First-principles data

MACE-MPA-0+D3(BJ) (machine-learned potential) run on M'-yttrium tantalate finished: volume of the unit cell (Z = 2) = 149.3 Å³, volume per atom = 12.44 Å³
PBEsol run on B4 Fe1 Pd3 (space group Pmm2, No. 25) finished: unit-cell volume (8 atoms) = 76.31 Å³, volume per atom = 9.539 Å³
PBE+D3(BJ) run on 1T-SnSSe finished: unit cell volume = 71.77 Å³, number of formula units Z = 1, volume per atom = 23.92 Å³
rVV10 run on Hf1 S4 Se2 Ta2 (space group P3̄m1, No. 164) finished: cell volume = 196.3 Å³, number of atoms in the cell = 9
PBEsol run on ordered ScGa₀.₅Al₀.₅O₃ (space group Cm, No. 8) finished: unit-cell volume = 218.8 Å³, number of atoms in the cell = 20
PBEsol run on CdS (space group R3m) finished: unit-cell volume (hexagonal axes, Z = 9) = 444.6 Å³, volume per atom = 24.70 Å³
r2SCAN run on GdYC4 (space group Cmmm) finished: unit-cell volume = 171.8 Å³, number of atoms in the cell = 12, volume per atom = 14.32 Å³
r2SCAN run on delta-tungsten mononitride finished: conventional cell volume = 20.31 Å³, number of atoms in the cell = 2